Compound  Space group  Functional  Maximum polar LO phonon wavenumber [cm-1]
dehydrated K-natrolite (K2Al2Si3O10)  -  r2SCAN  1141
LaZrSbO6  P-31c, trigonal  r2SCAN  691
AgMgNiF6  C2/c, monoclinic  r2SCAN+U and PBEsol+U  546
Ca4MnO5  I4/m  r2SCAN+U and HSE06  581
Sr2Ag2TeSF2  P4mm, tetragonal  r2SCAN  359
MgCrN2  P63/mmc, hexagonal  r2SCAN and HSE06  791
Rb2C6O4Br2·2H2O  P21/c, monoclinic  r2SCAN and r2SCAN+rVV10  3645
Al2Si2O7  C2/c  r2SCAN  1182
Sr3CaHf4O12  Pm, monoclinic  r2SCAN  808
SrFe2O4  P21/c, monoclinic  r2SCAN+U and HSE06  787
Mn4SiO4(TeO3)Cl2  P21/m, monoclinic  r2SCAN+U+rVV10 and HSE06  983
Na2ZnGe2S6  Cc, monoclinic  r2SCAN  443
orthorhombic LaInO3  Pnma  r2SCAN  609